Calculated properties

Calculations on SnAlLa (I4_1md) with r2SCAN yield a colour CIELAB (L*) of 72, a colour CIELAB (a*) of 2, a colour CIELAB (b*) of -4 and a colour CIELAB (C*) of 4.